Cl6 In1 Mn1 V1 (P312) | mBEEF | volume of the conventional unit cell 240.5 Å³ | number of formula units Z 1
Ag2 Au1 Pd1 Sn6 (P2) | PBEsol | volume of the conventional unit cell (10 atoms) 227.2 Å³ | volume per atom 22.72 Å³
HfTaW4 (Cmmm) | PBEsol | volume of the conventional unit cell (12 atoms) 199.5 Å³
Co1 O1 (R3m) | PBEsol | volume of the conventional unit cell (hexagonal axes) 63.45 Å³ | number of atoms in the cell 6
Al8 Au1 (I4/mmm) | PBEsol | volume of the conventional unit cell (18 atoms) 289.6 Å³
LiCaH3 (R-3c) | r2SCAN | volume of the conventional unit cell (hexagonal axes, 30 atoms) 291.6 Å³ | volume per atom 9.720 Å³
Br1 Cl2 Cu2 Hg1 I1 (P1) | PBEsol | volume of the conventional unit cell (Z = 1) 185.5 Å³ | volume per atom 26.50 Å³
Al1 O6 Sb1 Sr2 (C2/m) | r2SCAN | volume of the conventional unit cell 234.6 Å³ | number of formula units Z 2
Ac1 Au2 Ge2 Sc1 (P-3m1) | r2SCAN | volume of the conventional unit cell (6 atoms) 132.3 Å³ | volume per atom 22.05 Å³
Gd3NiGe2 (Pnma) | PBE+U | volume of the conventional unit cell (24 atoms) 558.0 Å³ | volume per atom 23.25 Å³
B4 W1 (Immm) | PBEsol | volume of the conventional unit cell 84.53 Å³ | number of formula units Z 2
S1 Se1 Zn2 (P-4m2) | SevenNet-l3i5+D3(BJ) (machine-learned potential) | volume of the conventional unit cell 84.42 Å³ | number of formula units Z 1 | volume per atom 21.10 Å³
Co1 Mg1 Sb6 (P-1) | r2SCAN+rVV10 | volume of the conventional unit cell 2106 Å³ | number of atoms in the cell 80
uranophane (CaU2Si2O10(OH)2·5H2O) (P2_1) | r2SCAN | volume of the conventional unit cell (68 atoms) 734.4 Å³
Bi1 Ga1 Mg2 N4 (Pmc2_1) | r2SCAN | volume of the conventional unit cell 216.8 Å³ | number of atoms in the cell 16 | volume per atom 13.55 Å³
O5 P1 W1 (P4/nmm) | MACE-MPA-0 (machine-learned potential) | volume of the conventional unit cell 169.7 Å³ | number of atoms in the cell 14 | volume per atom 12.12 Å³
C1 Ta2 (P-31m) | mBEEF | volume of the conventional unit cell 121.1 Å³ | number of atoms in the cell 9
Ni3 Si2 Y1 (P6/mmm) | PBEsol | volume of the conventional unit cell 81.68 Å³ | number of atoms in the cell 6
O9 Ti4 Tl2 (C2/m) | r2SCAN | volume of the conventional unit cell (Z = 4) 840.0 Å³
Bi1 N2 P1 Sr6 (Fm-3m) | PBEsol | volume of the conventional unit cell 1062 Å³ | number of formula units Z 4
Hf2ZrN (Cmmm) | MS1 | volume of the conventional unit cell 139.5 Å³ | number of formula units Z 2 | volume per atom 17.44 Å³
Cs2 F6 Mn1 Na1 (Fm-3m) | PBEsol | volume of the conventional unit cell 651.4 Å³ | number of formula units Z 4
Nb1 O6 Sr2 Ti1 (Fm-3m) | PBEsol | volume of the conventional unit cell (Z = 4) 495.6 Å³
pyrite-type GeN2 | PBEsol | volume of the conventional unit cell 103.0 Å³ | number of formula units Z 4